r2SCAN meta-GGA gives Mg₃Ag₂Bi [No. 123] a ρ × λ (worst axis) of 16.6 ×10⁻¹⁶ Ω m².

r2SCAN+rVV10 predicts that Ag₂PbAuBr₈ [No. 10] has a DOS at EF with SOC of 0.48 per eV per atom.

r2SCAN meta-GGA predicts that a pair made of As on the N site and the F interstitial in alpha-gallium nitride (remark: the host may rearrange around As_N–F_i(+1); As_N–F_i can rearrange into a lower defect; F_i can rearrange into a lower defect) has a pairing energy (As_N⁰ + Fᵢ⁺¹ ⇌ (As_N-Fᵢ)⁺¹, positive if bound) of 1.67 eV.

r2SCAN+U shifted to the HSE06 gap gives Mn3(PO4)2 [P21/c] a n(0) of 1.70, an ion-clamped dielectric constant of 2.88, a real part of the complex refractive index at 589 nm of 1.71, a Δn (long-wavelength limit) of 0.022, a birefringence at 589 nm of 0.023 and an Abbe number of 60.

r2SCAN meta-GGA predicts that Co₃CdN [No. 221] has a Drude plasma frequency of 3.35 eV, an RMS Fermi velocity of 2.95 ×10⁵ m/s, a product of electrical resistivity ρ and carrier mean free path λ of 14.3 ×10⁻¹⁶ Ω m² and a transport spin polarization Pt of 18 %.

r2SCAN meta-GGA gives ZrSi₂N₄ [No. 164] a G-modulus of 82 GPa and an elastic modulus of 193 GPa.

r2SCAN+rVV10 predicts that Ca₄Ru [No. 72] has an average Bader volume of Ca of 27.0 Å^3 and an average Bader volume of Ru of 60.1 Å^3.

r2SCAN+rVV10 gives Ca2IrGa [R3m] an incompressibility of 34 GPa.

r2SCAN+U+rVV10 predicts that CoMn₃O₈ [No. 166] (at a temperature of 600 K) has a median group velocity vg of the heat carriers in the most thermally resistive direction of 1.7 km/s and a median lifetime of heat-carrying phonons along the direction of lowest thermal conductivity of 17 ps.

r2SCAN meta-GGA gives Y₂AgGe [No. 38] a G-modulus of 44.5 GPa, an elastic modulus of 112 GPa, a Poisson's ratio ν of 0.26, a density of 6.16 g/cm³, a K of 76.0 GPa and an A^U of 0.37.

r2SCAN+rVV10 gives C₇H₄ClFO [No. 14] an average Bader volume of C of 9.6 Å^3, an average Bader volume of H of 6.2 Å^3, an average Bader volume of O of 17.6 Å^3, an average Bader volume of Cl of 31.0 Å^3 and an average Bader volume of F of 15.1 Å^3.

r2SCAN+U gives MgV₂O₂F₆ [No. 1] an energy above the ground-state hull of 63 meV per atom and a density of 3.01 g/cm³.

r2SCAN meta-GGA gives Sm2CdGe2 [P4/mbm] an incompressibility of 77 GPa.

r2SCAN meta-GGA predicts that Ba3PbMgUO9 [P4/nmm] has a G-modulus of 65 GPa and an elastic modulus of 165 GPa.

r2SCAN meta-GGA gives YSc₂Ag₂ [No. 63] a color coordinate L* of 74, a color coordinate a* of 2, a b* value of 3 and a C* of 3.

r2SCAN+rVV10 gives trigonal SiO₂ (10-10)/BiAlO₃ (11-20) a shortest interfacial contact distance of 1.58 Å.